Calculated properties

Formula & Symmetry & Case & Theory & Remark & Energy of formation [eV/atom] \\
\hline
Ba$_{2}$GaO$_{3}$F & No. 129 & - & DFT-r2SCAN & - & -2.92 \\
NbVC2 & P4/mmm & 1 + 1 superlattice & DFT-r2SCAN & - & -0.56 \\
K$_{3}$CeBr$_{6}$ & No. 14 & - & r2SCAN+U & - & -2.10 \\
HfZrPd$_{2}$ & No. 47 & - & PET-OMAD-S (machine-learned potential) & doubtful & -0.63 \\
Cu4CdHgCl8 & Amm2 & - & r2SCAN+D3(BJ) & doubtful: it includes the strain energy of another functional's geometry & -0.73 \\
TiPdNiAl & No. 216 & - & AM05 & - & -0.67 \\
ScNaS$_{2}$ & No. 166 & - & MS-PBEl & - & -1.82 \\
HfZrSe$_{3}$Te & No. 12 & - & r2SCAN+rVV10 & doubtful: it includes the strain energy of another functional's geometry & -1.41 \\
Sc$_{7}$As$_{2}$Te$_{2}$ & No. 44 & - & DFT-r2SCAN & - & -1.07 \\
MgRh$_{3}$B & No. 221 & - & DFT-r2SCAN & - & -0.41 \\
Heusler Ni$_{2}$VSn & - & - & vdW-DF3-opt2 & - & -0.13 \\
Ti$_{3}$Cu$_{2}$Al & No. 123 & - & DFT-PBEsol & - & -0.19 \\